{"formula": "ScMnAl", "sg": "P4₁22", "xc": "r2SCAN meta-GGA", "conventional cell volume [Å³]": 209.3, "number of atoms in the cell": 12}
{"formula": "NaBaAgSnTe₂S₂", "sg": "C2", "xc": "rev-vdW-DF2", "conventional cell volume [Å³]": 472.5, "number of formula units Z": 2}
{"formula": "Ba₂Sr₄N₃H₃", "sg": "C2/m", "xc": "HSE03", "conventional cell volume [Å³]": 497.1, "number of atoms in the cell": 24}
{"formula": "TaNbVC₂", "sg": "R3m", "xc": "MACE-MPA-0 (machine-learned potential)", "conventional cell volume (hexagonal axes) [Å³]": 180.9, "number of formula units Z": 3}
{"formula": "Ca2FeN2", "sg": "C2/m", "xc": "r2SCAN meta-GGA", "conventional cell volume (Z = 4) [Å³]": 312.0, "volume per atom [Å³]": 15.60}
{"formula": "Ba₄N₂Br", "sg": "R3̄m", "xc": "r2SCAN+rVV10", "conventional cell volume (hexagonal axes, Z = 3) [Å³]": 659.6, "volume per atom [Å³]": 31.41}
{"formula": "LaAgOSe", "sg": "P4/nmm", "xc": "r2SCAN meta-GGA", "conventional cell volume [Å³]": 160.6, "number of atoms in the cell": 8, "volume per atom [Å³]": 20.07}
{"formula": "Pb₂MoWO₈", "sg": "I4̄", "xc": "r2SCAN meta-GGA", "conventional cell volume [Å³]": 360.8, "number of atoms in the cell": 24}
{"formula": "PtAg₈", "sg": "I4/mmm", "xc": "DFT-LDA", "conventional cell volume (Z = 2) [Å³]": 285.4, "volume per atom [Å³]": 15.86}
{"formula": "PtI₂Br₂", "sg": "P2/m", "xc": "r2SCAN+D3(BJ)", "conventional cell volume [Å³]": 151.0, "number of formula units Z": 1}
{"formula": "YScF₆", "sg": "Fm3̄m", "xc": "r2SCAN meta-GGA", "conventional cell volume (32 atoms) [Å³]": 589.2}
{"formula": "SrSn₂Ge₂", "sg": "P3̄m1", "xc": "DFT (PBEsol)", "conventional cell volume [Å³]": 135.8, "number of atoms in the cell": 5}